DFT results

Within PET-OMAD-S (machine-learned potential), CsKPdH₂ (space group #107) is found to have a cell volume V of 235.8 Å³ and a number of atoms in the cell of 10.

YSc₂In₂N₅ (space group #8) was studied in SevenNet-l3i5 (machine-learned potential), where its cell volume V equals 257.2 Å³ and its number of atoms in the cell equals 20.

Co₂NiPd (space group #11) was studied in PET-OMat-S (machine-learned potential), where its cell volume V (8 atoms) equals 96.78 Å³ and its volume per atom equals 12.10 Å³.

InGaAlB₂Sb₅ (space group #8) was studied in PBEsol, where its cell volume V (Z = 2) equals 499.5 Å³.

LaPdAs (space group #194) was studied in r²SCAN, where its cell volume V (Z = 2) equals 134.6 Å³.

CdZn₅Se₆ (space group #115) was studied in r²SCAN, where its cell volume V equals 284.0 Å³, its number of atoms in the cell equals 12 and its volume per atom equals 23.67 Å³.

Within HSEsol, KMgInSb2 (space group P2/m) is found to have a cell volume V of 322.8 Å³ and a number of formula units Z of 2.

FeRhNbO6 (space group P42nm) was studied in r2SCAN+U, where its cell volume V equals 196.9 Å³ and its number of formula units Z equals 2.

CsNaCu₆S₄ (space group #160) was studied in r²SCAN, where its cell volume V (hexagonal axes) equals 943.6 Å³ and its number of formula units Z equals 3.

C₁₈H₁₂ClN₃O₃ (space group #2) was studied in SevenNet-0+D3(BJ) (machine-learned potential), where its cell volume V (Z = 2) equals 727.1 Å³.

AuLi2 (space group Immm) was studied in r²SCAN, where its cell volume V (Z = 2) equals 89.73 Å³ and its volume per atom equals 14.96 Å³.

Within PET-OMat-S (machine-learned potential), RuIn₃ (space group #136) is found to have a cell volume V of 369.7 Å³ and a number of formula units Z of 4.

Within r2SCAN+rVV10, Pb₃SSe₂ (space group #12) is found to have a cell volume V of 336.4 Å³, a number of atoms in the cell of 12 and a volume per atom of 28.03 Å³.

TiO₂ (space group #227) was studied in rigid-ion Morse (force field), where its cell volume V (24 atoms) equals 558.6 Å³.

CuO (space group #129) was studied in rev-vdW-DF2, where its cell volume V equals 47.28 Å³ and its number of atoms in the cell equals 4.

SeO₂ (space group #41) was studied in HSE06+D3(BJ), where its cell volume V equals 193.7 Å³ and its number of atoms in the cell equals 12.

Within r²SCAN, Ru3Ge4As3 (space group Im-3m) is found to have a cell volume V of 652.0 Å³ and a number of formula units Z of 4.

Within r2SCAN, at 300 K with vibrations, Lu (space group P63/mmc) is found to have a cell volume V of 59.08 Å³ and a number of atoms in the cell of 2.

La₃Y₃Pd₈ (space group #146) was studied in PBEsol, where its cell volume V (hexagonal axes) equals 891.7 Å³, its number of atoms in the cell equals 42 and its volume per atom equals 21.23 Å³.

Within LDA, TiPo (space group #194) is found to have a cell volume V (Z = 2) of 89.75 Å³.

Within PET-OMAD-S+D3(BJ) (machine-learned potential), InAlPAs (space group #6) is found to have a cell volume V of 187.2 Å³, a number of formula units Z of 2 and a volume per atom of 23.41 Å³.

MgZr₃N₂Cl₆ (space group #156) was studied in vdW-DF-cx, where its cell volume V equals 237.4 Å³, its number of formula units Z equals 1 and its volume per atom equals 19.78 Å³.

PbSnSe₂ (space group #129) was studied in PBEsol, where its cell volume V equals 218.1 Å³, its number of atoms in the cell equals 8 and its volume per atom equals 27.27 Å³.

Within r²SCAN, K₃LaF₆ (space group #164) is found to have a cell volume V of 369.2 Å³ and a number of atoms in the cell of 20.

BeZnSi₂Sb₂P₂ (space group #5) was studied in HSE06, where its cell volume V (16 atoms) equals 345.6 Å³.

W₂MoO₉ (space group #65) was studied in PBE, where its cell volume V equals 336.9 Å³ and its number of atoms in the cell equals 24.

Ti2NbAl5 (space group P4/mmm) was studied in r²SCAN, where its cell volume V equals 127.5 Å³ and its number of atoms in the cell equals 8.

Sb₂AlAs₃ (space group #156) was studied in PBE+D3(BJ) (remark: doubtful: it relaxed to a cell whose proportions differ from the given one's by over 8%), where its cell volume V (Z = 1) equals 172.5 Å³.

Within HSE06, BaLa₂Fe (space group #160) is found to have a cell volume V (hexagonal axes) of 442.9 Å³, a number of formula units Z of 3 and a volume per atom of 36.91 Å³.

CuAu₆Sn (space group #12) was studied in r²SCAN, where its cell volume V (Z = 2) equals 281.8 Å³ and its volume per atom equals 17.61 Å³.

ordered Ga₀.₂₅Al₀.₇₅As (space group #215) was studied in r²SCAN, where its cell volume V (8 atoms) equals 182.6 Å³.

Within r²SCAN, SrCaO4 (space group C2) is found to have a cell volume V (12 atoms) of 167.4 Å³.